DFT results

Task: estimate the r²SCAN result for Mg$_{2}$Co$_{2}$AgZn$_{5}$ (space group P4/mbm).
Answer: unit cell volume (20 atoms) 299.0 Å³

Q: What does PET-OMat-S (machine-learned potential) give for TaNbWMo (space group F-43m)?
A: The unit cell volume is 272.1 Å³ and the number of formula units Z is 4.

Task: estimate the r²SCAN result for Sr2NiReO6 (space group I4/m).
Answer: unit cell volume (20 atoms) 243.8 Å³ and volume per atom 12.19 Å³

Task: estimate the MACE-MPA-0 (machine-learned potential) result for InGaSc$_{2}$O$_{6}$ (space group Cm).
Answer: unit cell volume 249.4 Å³ and number of atoms in the cell 20

Task: estimate the DFT-LDA result for AlGaN2 (space group P3m1).
Answer: unit cell volume 42.81 Å³ and number of formula units Z 1

Task: estimate the PET-MAD-S 1.6 (machine-learned potential) result for AgCs$_{2}$AlF$_{6}$ (space group Fm-3m).
Answer: unit cell volume (Z = 4) 655.4 Å³

Task: estimate the r²SCAN result for Li$_{2}$SiTeS$_{2}$ (space group Cmc2$_{1}$).
Answer: unit cell volume (Z = 4) 546.5 Å³ and volume per atom 22.77 Å³

Task: estimate the r²SCAN result for D019 MoRh3 (space group P63/mmc).
Answer: unit cell volume (Z = 2) 112.0 Å³ and volume per atom 14.00 Å³

Task: estimate the PBEsol+D3(BJ) result for dihydrogen sulfide (H$_{2}$S) (space group P4$_{2}$nm).
Answer: unit cell volume (6 atoms) 69.75 Å³ and volume per atom 11.62 Å³

Task: estimate the HISS result for Mg$_{3}$PtZn$_{3}$Ge$_{2}$ (space group P-62m).
Answer: unit cell volume (9 atoms) 156.1 Å³ and volume per atom 17.35 Å³

Task: estimate the r²SCAN result for TiMnCo$_{2}$Ir$_{2}$Ga$_{2}$ (space group P-4m2).
Answer: unit cell volume 105.4 Å³, number of atoms in the cell 8 and volume per atom 13.17 Å³

Q: What does r²SCAN give for potassium tetrahydroaluminate (KAlH$_{4}$) (space group Cmcm)?
A: The unit cell volume (24 atoms) is 331.9 Å³.